Simulation summary

Q: What does PET-OMAD, harmonic, on a structure that the potential relaxed and DFT didn't give for SrCdBiH (P63mc) (element: Sr)?
A: The √⟨u²⟩ per Cartesian direction for Sr at T = 298 K (machine-learned force field) is 0.132 Å.